First-principles data

| crystal | symmetry | system | theory | remark | result |
|---|---|---|---|---|---|
| Ga2 In1 Mg4 | R-3m, No. 166 | - | r2SCAN | - | n(In 5s) per atom summed over filled states 1.6; occupied In 5s band center relative to the Fermi level -5.21 eV; n(In 5p) per atom summed over filled states 2.5; occupied In 5p band center relative to the Fermi level -3.61 eV; n(Ga 4s) per atom summed over filled states 1.6; occupied Ga 4s band center relative to the Fermi level -6.22 eV |
| Co2Ge | Pnma | +0.8% uniaxial strain along [010] | PBEsol+DMFT | - | largest long-lived d-shell local moment in the paramagnetic state 0.347 μ_B; largest instantaneous d-electron local moment 1.437 μ_B; quasiparticle mass enhancement factor m*/mb 1.662 |
| Mg2 Sr1 | Fd-3m, No. 227 | - | r2SCAN | - | reflectance at 450 nm 48 %; reflectance at 550 nm 77 %; reflectance at 633 nm 81 %; reflectance at 650 nm 81 % |
| Al1 Cu1 N1 Sr1 | P4/nmm, No. 129 | - | HSE06 | - | density of electronic states g(E) within roughly 0.4 eV on either side of the Fermi level 0.200 states/eV per atom |
| Cl12 Hf1 Se2 | Fdd2, No. 43 | - | r2SCAN+rVV10 | - | effective mass of holes in the c direction 3.9 mₑ; mh* along a 12 mₑ; m*h,b 15 mₑ |
| Ag1 Mg2 Nd1 | Fm-3m, No. 225 | - | r2SCAN | - | volume-normalized absorption cross section of a small nanosphere in water (400–700 nm) 21 μm²/μm³; volume-normalized absorption cross section of a small nanosphere in water (700–1350 nm) 7.2 μm²/μm³ |
| Ag2AuGa | P4/mmm | - | r2SCAN | - | bulk modulus B 108 GPa |
| alpha-LiErO2(103) surface | - | terminated by Er over O, from the bulk band edges | r2SCAN | 4f levels left out | valence band maximum below the vacuum level 4.23 eV |